Computed values

At the r2SCAN level, CaB4O7 in Pmn21 shows a theoretical density of 3.35 g cm⁻³, an E_hull (compound itself excluded from the hull) of 6 meV atom⁻¹ and an E_coh per atom of 6.69 eV/atom. At the PBEsol level, Nb2IrCu in Pmm2 (on the lattice of Mo2IrCu) shows a DOS near E_F (about ±0.2 eV) of 0.746 states/eV per atom, a mean Fermi velocity ⟨v_F⟩ of 3.801 10⁵ m/s, an orientationally averaged unscreened plasma frequency of 5.228 eV and a bulk resistivity × MFP, directional mean of 8.677 10⁻¹⁶ Ω m². At the PET-OMat-S (machine-learned potential) level, Mn substituting for Ti in TiAu4 in C2/m (1 in 6) shows a substitution energy E_sub of 0.98 eV. According to r2SCAN, Li2Mg5Ni3O10 in P-1 has a theoretical density of 4.41 g cm⁻³ and an E_hull (compound itself excluded from the hull) of 28 meV atom⁻¹. According to r2SCAN, a substitutional Ga impurity at the Zn site (site 5 of 6) in Zn3SeTe2 in P3m1 (16.7% Ga substitution) has a lattice parameter a of 4.222 Å, a lattice constant c of 21.33 Å, a mean distance between the dopant and its 4 nearest neighbours of 2.775 Å and a volume change per atom of 3.129 %. According to r2SCAN, KBaBN2 in Cmcm has a calculated smallest direct gap of 2.67 eV. According to PBEsol, fluorite-type CoSi2 has a wavenumber of the lowest-lying optical phonon at the Brillouin zone centre (negative if imaginary) of 340.8 1/cm, an EPC constant λ of 0.377 and an electron mean free path λ (300 K) of 10.83 nm. According to r2SCAN, LiNiCuSi in F-43m has an electron-phonon resistivity at 300 K of 6.2 uOhm cm. According to r²SCAN+D4, P2Cl7 in R3 has a calculated smallest direct gap of 2.52 eV. According to r2SCAN, rock salt TiN in Fm-3m (under uniaxial strain of -2.4% in the [110] direction) has a wavenumber of the lowest-lying optical phonon at the Brillouin zone centre (negative if imaginary) of 511.5 1/cm. At the r²SCAN+rVV10 level, Sc(SO4)Br in C2/c shows an average volume per atom of 16.2 A^3/atom. According to r2SCAN, LiCuAl6 in Fm-3m has an average volume per atom of 15.3 A^3/atom. At the r2SCAN level, Pb2TiNbO6 in P4/mmm (remark: doubtful) shows a largest on-site spin moment of 0.401 μB. At the r2SCAN level, SrAg2Cl4 in I422 shows a net magnetization of 0.00 μB per atom. At the GFN1-xTB (tight binding) level, ZrSi5N8 in I-4 (lattice parameters set to GeSi5N8 values) shows an electron band mass of 3.69 mₑ. At the PBEsol level, InI in Cmcm shows a bulk modulus K of 21 GPa. According to PBE, calcite-type ScBO3 in R-3c has a theoretical density of 3.36 g cm⁻³, an E_hull (compound itself excluded from the hull) of -22 meV atom⁻¹ and an E_coh per atom of 6.96 eV/atom. In the lab, ScBO3 (R-3c) shows a density of 3.47 g/cm³ (calcite, X-ray). According to r2SCAN, LiY3SiSe6S in P6_3 has a theoretical density of 4.96 g cm⁻³, an E_hull (compound itself excluded from the hull) of 21 meV atom⁻¹ and an E_coh per atom of 4.77 eV/atom. According to r2SCAN, ZrW3N4 in Pm-3m has a wavenumber of the lowest-lying optical phonon at the Brillouin zone centre (negative if imaginary) of -382.2 1/cm. At the r2SCAN level, Tl2PtCl4 in P4/mmm shows an average volume per atom of 30.8 A^3/atom. At the HSE06+D3 level, TlBi2O2Cl5 in C2/m shows a net magnetization of 0.00 μB per atom. According to r2SCAN, RhSi in P6_3/mmc has a net magnetization of 0.00 μB per atom. At the r2SCAN level, K2Na(SCN)3 in R3c shows a net magnetization of 0.00 μB per atom. According to r2SCAN, YThAu2 in Amm2 has a calculated VBM–CBM gap of 0.00 eV.